DFT results

MnPd4Au3 (space group I4/mmm)
functional: r2SCAN meta-GGA
per-atom electron population of the occupied Mn(3d) states: 5.4
centroid of the occupied Mn 3d PDOS (E$_{F}$ = 0): -3.01 eV
per-atom electron population of the occupied Pd(4d) states: 9.4
centroid of the occupied Pd 4d PDOS (E$_{F}$ = 0): -2.26 eV
per-atom electron population of the occupied Au(5d) states: 9.7
centroid of the occupied Au 5d PDOS (E$_{F}$ = 0): -4.17 eV